At the GGA-PBE level, CaZn [Cmcm] shows a unit cell volume (8 atoms) of 212.6 Å³.
At the PET-OMat-S (machine-learned potential) level, ZrHf2C2Si [P3m1] shows a unit cell volume of 89.13 Å³ and a number of atoms in the cell of 6.
At the PET-OMat-S (machine-learned potential) level, Nb2TiVS8 [Cm] shows a cell volume V (24 atoms) of 532.8 Å³.
At the HSEsol level, Ti8SnGeN4O2 [No. 44] shows a cell volume V of 359.3 Å³, a number of atoms in the cell of 32 and a volume per atom of 11.23 Å³.
According to r²SCAN, Y3Ag2Zn [No. 123] has a unit cell volume of 140.4 Å³ and a number of atoms in the cell of 6.
According to r²SCAN, BaHfN2 [P4/nmm] has a volume of the conventional unit cell (8 atoms) of 143.3 Å³.
At the HSE level, Bi7O5F11 [No. 5] (remark: it relaxed far from the starting structure) shows a unit cell volume (46 atoms) of 699.2 Å³ and a volume per atom of 15.20 Å³.
According to r²SCAN, Ni3ZnC [No. 221] has a volume of the unit cell of 52.25 Å³ and a number of atoms in the cell of 5.